Simulation summary

ordered Hf0.5Ti0.5Si0.5Ge0.5 (Pm) by DFT-PBE => formation energy -0.7 eV/atom